Simulation summary

r²SCAN run on InCuRhHf (space group F-43m) finished: unscreened Drude plasma frequency ħω_p = 4.38 eV, lowest bulk plasmon energy = 13.64 eV, solar absorptance of an opaque sample = 47 %, light transmittance τv of a 10 nm layer = 39 %, average imaginary part of the interband relative permittivity (800–2500 nm) = 24
HSEsol run on Al₂CuAgTe₄ (space group I-42m), (100) slab, 6.1 Å film finished: surface ionization energy = 5.67 eV
HSE06 run on m-ZrO₂, complex of Y on the Zr site and the O vacancy (YZr–VO) finished: μ_spin(q = +1) = 0 μ_B, μ_spin(q = 0) = 1 μ_B, μ_spin(q = -1) = 0 μ_B
r²SCAN+rVV10 run on C₁₀H₁₀AgClN₄O₄S (space group P2₁2₁2) finished: pressure derivative of the band gap = -25.0 meV/GPa, calculated derivative of the band gap with respect to ln V = 0.42 eV, calculated volume deformation potential of the minimum direct band gap = 0.62 eV, bulk modulus −V(∂P/∂V) = 16.9 GPa
r²SCAN+rVV10 run on CaTlK₂Cl₆ (space group P2₁/c) finished: formation energy relative to the convex hull = 74 meV atom⁻¹, cohesion energy = 3.46 eV per atom, theoretical density = 3.11 g/cc, E_form (SOC) = -2.022 eV per atom
r²SCAN with spin–orbit coupling run on β-As₂Te₃ (space group R-3m) (remark: The undoped crystal's own electrons and holes change the coefficient by 10 μV/K or more up to 10¹⁸ per cm³ at 300 K, up to 10¹⁹ at 600 K and up to 10²⁰ at 900 K, and the second set's often at heavier doping and lower temperature too. Those values, of which some even have their sign reversed, hang on the gap, and on giving electrons and holes the same relaxation time. r2SCAN usually makes a gap too narrow. HSE06 gives these bands a gap of 0.38 eV) finished: intrinsic Saa(300 K) = -151 uV/K, intrinsic Saa(600 K) = -94 uV/K, intrinsic Saa(900 K) = -77 uV/K, intrinsic Scc(300 K) = 103 uV/K, intrinsic Scc(600 K) = 75 uV/K, intrinsic Scc(900 K) = 26 uV/K
r²SCAN run on Yb₂O₂S (space group P-3m1), at 300 K finished: a-axis lattice thermal conductivity of a single 100 nm grain = 10 W/m-K, grain-interior phonon thermal conductivity parallel to b at 100 nm grain size = 10 W/m-K, intragrain lattice thermal conductivity along c for a grain size of 100 nm = 4.0 W/m-K
r²SCAN run on Cu₂PdMn (space group Pmmn) finished: magnetic polarization J = 0.97 T, P(EF) = -25 %
r²SCAN run on Ce2Zn5Pb (space group Cmcm) finished: electron occupation of the 6s subshell per lead atom = 1.5, band center ε_6s − EF of occupied Pb states = -8.92 eV, electron occupation of the 6p subshell per lead atom = 3.4, band center ε_6p − EF of occupied Pb states = -2.04 eV
HSE06 with spin–orbit coupling run on ScBi₃O₇ (space group C222₁) finished: intrinsic Scc(300 K) = 152 uV/K, intrinsic Scc(600 K) = 148 uV/K, intrinsic Scc(900 K) = 146 uV/K
HSE06 run on TaInMg₂O₆ (space group R3) finished: calculated smallest direct band-gap energy Eg,dir = 5.64 eV, calculated band gap with SOC = 5.49 eV, calculated lowest direct bandgap including spin-orbit interaction = 5.63 eV
r²SCAN+rVV10 run on C₂₀H₁₂Cl₄N₂O₂ (space group P-1) finished: me* = 2.50 m₀
AM05 run on GaCoFe₂ (space group F-43m) finished: enthalpy of formation = -0.15 eV per atom
r²SCAN+rVV10 run on C₁₂H₁₂F₄O₈Zn (space group P-1) finished: electron occupation of the 3d subshell per zinc atom = 10, barycentre of the filled part of the Zn 3d band referenced to the valence band edge Ev = -4.09 eV, electron occupation of the 1s subshell per hydrogen atom = 0.6, barycentre of the filled part of the H 1s band referenced to the valence band edge Ev = -5.36 eV, electron occupation of the 2p subshell per carbon atom = 2.4, barycentre of the filled part of the C 2p band referenced to the valence band edge Ev = -5.31 eV
r²SCAN+rVV10 run on orthorhombic V₃B₄(001) on spinel ZnCr₂O₄(100) finished: minimum atom–atom distance between film and substrate = 1.73 angstrom
HSE06 run on NiBiKO₃ (space group P2₁/m) finished: calculated bandgap = 2.79 eV